| formula | symmetry | case | functional | remark | result |
|---|---|---|---|---|---|
| HgCd2Te3 | #36 | hole carriers | r2SCAN + SOC | The undoped crystal's own electrons and holes change the coefficient by 10 μV/K or more up to 10¹⁸ per cm³ at 600 K and up to 10¹⁹ at 900 K, and the second set's often at heavier doping and lower temperature too. Those values, of which some even have their sign reversed, hang on the gap, and on giving electrons and holes the same relaxation time. r2SCAN usually makes a gap too narrow. HSE06 gives these bands a gap of 0.76 eV | absolute Seebeck coefficient S(T = 900 K) at doping level N = 1e+18 cm⁻³ -89 uV/K; absolute Seebeck coefficient S(T = 900 K) at doping level N = 1e+19 cm⁻³ 369 uV/K; absolute Seebeck coefficient S(T = 900 K) at doping level N = 1e+20 cm⁻³ 226 uV/K; absolute Seebeck coefficient S(T = 900 K) at doping level N = 1e+21 cm⁻³ 78 uV/K |
| amorphous Hf48Zr40Sc12 oxide | - | - | r2SCAN+rVV10 | a learned potential made the glass | density (d) 7.286 g/cm³; E 143 GPa; average number of nearest neighbors per cation 6.46; average nearest-neighbor bond length 2.116 Å; energy of formation from the elements -3.71 eV atom⁻¹ |
| davemaoite (CaSiO3) | #221 | hydrogen atom occupying an oxygen lattice site, 1 in 24 | MGGAC | - | total spin moment per cell 1.003 Bohr magnetons; maximum spin magnetic moment on a single atom 0.195 Bohr magnetons |
| Pb(111) [Fm-3m]/K2PtCl6(111) [Fm-3m] stack | - | - | r2SCAN+rVV10 with HSE06 band edges | this method failed a lab check: a barrier's change between two metals on one substrate | Schottky barrier to the conduction band 0.458 eV; Schottky barrier to the valence band 2.47 eV |
| C12H18O4 | P-1 | - | HSE06 | - | calculated smallest direct gap 6.51 eV; calculated SOC-corrected band gap 6.50 eV |
| C8H14N4O4S2Zn | #15 | - | r2SCAN+rVV10 | - | magnitude of the S quadrupole coupling constant 35.9 MHz; highest pure quadrupole resonance frequency of sulfur 18.5 MHz |
| Pd2Pt6Sn | #136 | - | HSE06 | - | calculated bandgap 0.00 eV |
| Fe4Pt3Mn | #47 | - | PBEsol | - | polycrystalline P-wave velocity 4.487 km/s; shear sound speed (polycrystalline) 2.307 km/s; θD from the mean sound velocity 326.1 K |
| NdS2 | P21/c | - | r2SCAN | 4f levels left out | calculated smallest direct gap 1.26 eV |
| La2CuIn7 | #99 | - | r2SCAN | - | absorption cross section per unit volume of a small sphere in water from 400 to 700 nm 12 μm²/μm³; absorption cross section per unit volume of a small sphere in water from 700 to 1350 nm 4.1 μm²/μm³ |
| Y2ZnNiO6 | #148 | - | r2SCAN+U | - | average electron effective mass 2.00 m_e |
| triclinic WO3 | P-1 | at 600 K | r2SCAN | - | cubic anharmonicity of the forces at classical thermal amplitudes as a percentage of the harmonic term 18; percent of heat-carrying phonon scattering due to four-phonon processes 13; percentage contribution of tunneling to thermal conductivity 26 |
| YPd2F8 | C2/m | - | HSE06 | - | calculated bandgap 0.00 eV |
| BaCaZnP2 | Cmc21 | - | PBEsol | - | bulk modulus K 53 GPa |
| Li2IrO3 | P21/m | (131) surface, slab: large | the study of adsorption in HSE06+D4 (starting from r2SCAN's structures) | - | energy of adsorption of CO from the D4-corrected HSE06 hybrid functional -2.55 eV |
| CoAl4 | #65 | - | r2SCAN | - | bulk modulus K 118 GPa |
| CrCoPt6 | #99 | - | PET-OMat-S (machine-learned potential) | - | polycrystalline shear modulus in the Voigt-Reuss-Hill approximation 82.72 GPa; VRH Young's modulus 218.1 GPa; second-order elastic constant C11 275.3 GPa; second-order elastic constant C12 159.3 GPa; second-order elastic constant C13 163.9 GPa; second-order elastic constant C33 275.9 GPa |
| RuHCl6 | #12 | - | r2SCAN+rVV10 | - | average electron effective mass 6.40 m_e |
| La2YGe2 | #127 | - | r2SCAN | - | magnetic moment per atom 0.19 Bohr magnetons per atom |
| K2Mn3V2O8(CO3) | #176 | - | r2SCAN+U | - | in-plane (ab) electron effective mass 5.7 m_e |
| ErRuGa3 | #221 | - | r2SCAN | - | main component Vzz of the EFG tensor at Ru 2.91 ×10²¹ V/m²; η of the EFG at Ru 0.00; magnitude of the Ru quadrupole coupling constant 32.4 MHz; highest pure quadrupole resonance frequency of ruthenium 9.71 MHz |
| Cs3La2YTe6 | C2/m | - | r2SCAN+rVV10 shifted to the HSE06 gap | - | static index of refraction (electronic only) 2.42; optical permittivity ε_opt 5.84; real refractive index (589 nm) 2.69; double refraction at long wavelengths 0.109; birefringence at a wavelength of 589 nm 0.196; lowest photon energy with direct absorption coefficient α_dir ≥ 1 μm⁻¹ 2.71 eV |
| R-3c Zr3O(10-11) on Cmcm HfGe2(021) | - | - | r2SCAN+rVV10 | - | ideal work of separation 3.05 J m-2; closest atomic contact across the interface 2.63 Å; interfacial contact potential -1.55 eV |
| Sn2GeSi | #160 | - | PET-OMAD-S (machine-learned potential) | - | second-order elastic constant C44 20.51 GPa; Poisson's ratio (Voigt–Reuss–Hill average) 0.308; calculated Vickers hardness (empirical relation) 3.504 GPa; polycrystalline P-wave velocity 4.063 km/s; shear sound speed (polycrystalline) 2.141 km/s; θD from the mean sound velocity 235.5 K |